| compound | space group | method | density of states at the Fermi energy [per eV per atom] |
|---|---|---|---|
| FeY | No. 63 | r2SCAN | 0.75 |
| Zr2O | P312 | r2SCAN | 0.39 |
| AsS$_2$Sn$_6$Te$_3$ | No. 12 | r2SCAN+rVV10 | 0.30 |
| Ge$_4$PdPt$_3$Y$_2$ | No. 115 | r2SCAN | 0.49 |